r²SCAN run on Rb3EuSb2O6 (space group P-3m1, No. 164) finished: energy above hull = 0.0 meV/atom, cohesive energy = 4.22 eV/atom, density = 4.99 g/cm³, formation energy with spin-orbit coupling = -2.007 eV/atom
GGA-PBEsol run on Sr5MgIn4, (110) film, about 9 Å thick, with Al for the outermost In finished: density of states within about 0.2 eV of the Fermi level = 0.841 states/eV per atom
r²SCAN run on GaAl2As3 (space group Cc, No. 9) (remark: without LO-TO splitting) finished: highest zone-center phonon frequency = 364 cm-1
r²SCAN run on Ti2NbZn3 (space group P4/mmm, No. 123) finished: net magnetic moment = 0.00 μB/atom
GGA-PBEsol run on NbFeP (space group F-43m, No. 216) finished: elastic constant C44 = 112.5 GPa, Poisson's ratio (Hill average) = 0.288, longitudinal speed of sound in a polycrystal = 7.287 km/s, transverse speed of sound in a polycrystal = 3.977 km/s, elastic Debye temperature = 549.7 K
r²SCAN+rVV10 with HSE06 band edges run on Bi2Te2Se on In2Se3-oct (remark: this method failed a lab check: barrier for holes) finished: hole barrier from the lower sheet into the upper = -1.054 eV
r²SCAN with HSE06 band edges run on Ba(N3)2 (space group P2_1/m, No. 11), barium vacancy (V_Ba) (remark: further charges may be stable) finished: transition level above valence band (0/-1) = 0.08 eV, transition level below conduction band (0/-1) = 5.01 eV, transition level above valence band (-1/-2) = 0.83 eV, transition level below conduction band (-1/-2) = 4.26 eV
r²SCAN run on Mg2Pd5InSi2 (space group P4/mbm, No. 127) finished: states at the Fermi level per eV per atom of its element (Pd 4d) = 0.20, states at the Fermi level per eV per atom of its element (In 5s) = 0.054, states at the Fermi level per eV per atom of its element (In 5p) = 0.30, states at the Fermi level per eV per atom of its element (Si 3p) = 0.47
r²SCAN run on Ba2MgSi2O7 (space group C2/c) finished: electron mass (along b) = 0.42 m_e, electron mass (at 14° from c) = 0.49 m_e, electron mass (at 14° from the normal to the bc plane) = 0.52 m_e
r²SCAN run on Ta5Nb2 (space group I4/mmm, No. 139) finished: bulk modulus = 195 GPa
r²SCAN+rVV10 run on CsCuSe4 (space group P2_12_12_1, No. 19) finished: energy above hull = 0.0 meV/atom, cohesive energy = 3.13 eV/atom, density = 4.95 g/cm³
r²SCAN run on CaMg12Zn5 (space group Immm, No. 71) finished: states at the Fermi level per eV per atom of its element (Ca 3d) = 1.06, states at the Fermi level per eV per atom of its element (Zn 3d) = 0.005
r²SCAN run on SrMg2Ni9 (space group R-3m, No. 166) finished: magnetisation = 0.28 T, spin polarisation at Fermi level = -53 %
DD-RSH-CAM run on Cd4ZnTe5 (space group R3m), Te on Zn's site finished: transition level above valence band (+2/+1) = 0.24 eV, transition level below conduction band (+2/+1) = 1.74 eV, transition level above valence band (+1/0) = 0.52 eV, transition level below conduction band (+1/0) = 1.47 eV, transition level above valence band (0/-1) = 1.59 eV, transition level below conduction band (0/-1) = 0.40 eV
GGA-PBEsol run on Hf2ZrAl (space group P4/mmm, No. 123) finished: elastic constant C13 = 82.46 GPa, elastic constant C33 = 170.7 GPa, elastic constant C44 = 82.93 GPa, Drude plasma energy (mean over directions) = 3.716 eV, Drude plasma energy (in the basal plane) = 3.657 eV, Drude plasma energy (along c) = 3.831 eV
r²SCAN run on Ba2Pt4InSn3 (space group P-4m2, No. 115) finished: plasma frequency = 4.09 eV, rms Fermi velocity = 5.15 ×10⁵ m/s, resistivity times mean free path = 15.9 ×10⁻¹⁶ Ω m², lowest plasma frequency = 3.23 eV, highest plasma frequency = 4.46 eV, resistivity times mean free path along best axis = 13.0 ×10⁻¹⁶ Ω m²
GGA-PBEsol run on Ta2Ti2CN (space group Imm2, No. 44) finished: lowest optical phonon at the zone centre (negative if imaginary) = 139.6 cm⁻¹, electron-phonon coupling constant λ = 0.460, electrons' mean free path at 300 K = 3.690 nm
r²SCAN run on Li4Gd3Si4 (space group Immm, No. 71) finished: resistivity times mean free path along worst axis = 89.8 ×10⁻¹⁶ Ω m²
r²SCAN run on YThOsGa (space group Amm2) finished: states at the Fermi level per eV per atom of its element (Y 4d) = 0.85, states at the Fermi level per eV per atom of its element (Th 6d) = 0.48, states at the Fermi level per eV per atom of its element (Th 5f) = 0.25, states at the Fermi level per eV per atom of its element (Os 5d) = 0.46, states at the Fermi level per eV per atom of its element (Ga 4s) = 0.014, states at the Fermi level per eV per atom of its element (Ga 4p) = 0.51
GGA-PBEsol run on Mg2ZrAg2Ga2 (space group C2/m, No. 12) finished: density of states within about 0.4 eV of the Fermi level = 0.432 states/eV per atom
r²SCAN+rVV10 run on 1T-VS2 (space group P-3m1, No. 164) finished: volume = 17.6 Å³/atom
r²SCAN run on IrPtZn4Ge2 (space group P-6m2, No. 187) finished: interband ε2 (0.5 eV) = 42, interband ε2 (0.75 eV) = 26, interband ε2 (1 eV) = 17, interband ε2 (1.25 eV) = 21, interband ε2 (1.5 eV) = 18, interband ε2 (2 eV) = 18
HSE run on rhombohedral LaFeO3 (space group R-3c, No. 167), (11-20) slab, terminated by 2 O over O, from the bulk band edges finished: surface electron affinity = 2.80 eV
r²SCAN+rVV10 run on non-crystalline Al-Ti-Hf-O (cation ratio Al:Ti:Hf = 59:29:12) (remark: a learned potential made the glass) finished: density = 4.361 g/cm³, Young's modulus = 135 GPa, mean coordination of the cations = 5.10, mean bond length = 1.892 Å, formation energy = -3.31 eV/atom